At the r2SCAN+rVV10 level, the tetragonal Sn(110)/NaCl-type HgPo(110) interface shows a work of separation of 1.07 J/m², a shortest distance across of 2.80 Å and a contact potential of -0.281 eV.
At the r2SCAN+rVV10 level, Hf(0001) on SnO(001) (litharge structure) (remark: this method failed its lab check) shows a work of separation of 1.59 J/m², a work of adhesion (at most twice the metal's surface energy) of 1.59 J/m² and a contact angle of 105 degrees.
At the r2SCAN+rVV10 level, the hexagonal Ti2AlC(0001)/orthorhombic Cu2GeTe3(101) interface shows a work of separation of 3.31 J/m², a shortest distance across of 2.57 Å and a contact potential of 0.08 eV.
At the r2SCAN+rVV10 level, R-3m Sb(0001) on Pm-3m CoGa(110) shows a work of separation of 1.32 J/m², a shortest distance across of 2.44 Å and a contact potential of -0.78 eV.
At the r2SCAN+rVV10 level, the stannite-type Ag2ZnSnS4(001)/tetragonal WO3(001) interface shows a work of separation of 0.350 J/m², a shortest distance across of 2.29 Å and an interface dipole of -1.33 eV.
At the r2SCAN+rVV10 level, F-43m AlSb(110) on Fm-3m CaO(100) shows a work of separation of 0.628 J/m², a shortest distance across of 1.83 Å and an interface dipole of 3.17 eV.
According to r2SCAN+rVV10, the tetragonal Ba2Nb5O9(001)/orthorhombic YGe3(001) interface has a work of separation of 1.23 J/m², a shortest distance across of 2.43 Å and a contact potential of -1.20 eV.
According to r2SCAN+rVV10, the cubic CeO2(110)/monoclinic Bi2In4S9(001) interface has a work of separation of 1.16 J/m², a shortest distance across of 2.25 Å and an interface dipole of -1.80 eV.